1. alpha-Ga₄GeO₈, Ge interstitial (Geᵢ): DFT-HSE06 (remark: further charges may be stable) (+4/+2) transition level above the valence band 2.28 eV, (+4/+2) transition level below the conduction band 2.00 eV, (+2/0) transition level above the valence band 3.83 eV, (+2/0) transition level below the conduction band 0.45 eV
2. SSb₄Y₅ [Immm]: r²SCAN+rVV10 electron occupation of the 4d subshell per yttrium atom 2.0, Y 4d-band center vs. EF (occupied states) -3.18 eV, electron occupation of the 5s subshell per antimony atom 1.5, Sb 5s-band center vs. EF (occupied states) -9.63 eV, electron occupation of the 5p subshell per antimony atom 3.9, Sb 5p-band center vs. EF (occupied states) -2.75 eV
3. SnSr₅Te₆ [C2/m]: r²SCAN+rVV10 centroid of the Sr-projected phonon DOS 107 cm-1, centroid of the Sn-projected phonon DOS 69 cm-1, centroid of the Te-projected phonon DOS 88 cm-1
4. F₆FrU [R3̄]: r²SCAN+U nearest-neighbour U–F distance 2.08 Å, nearest-neighbour Fr–F distance 3.17 Å
5. Pd₈Zn₂Zr [C2/m]: DFT-r2SCAN unscreened Drude plasma frequency ħω_p 3.27 eV, smallest principal value of unscreened ħω_p 2.84 eV, −ε′/ε″ (633 nm) 0.13, αs (opaque sample) 38 %, visible light transmittance of a 10 nm film 20 %, width of the hyperbolic region 0.00 eV
6. Ca2ScPuO6 [P21/c]: DFT-r2SCAN magnetization 0.27 T
7. Au₈Pt₄Y [I4/mmm]: DFT-r2SCAN imaginary part of the dielectric constant due to interband transitions at 3 eV 11, imaginary part of the dielectric constant due to interband transitions at 5 eV 6.0
8. AgPuS₃Sr [Cmcm]: DFT-r2SCAN absolute local spin moment on Pu including SOC 4.57 μ_B, net spin moment with SOC 4.84 μB per formula unit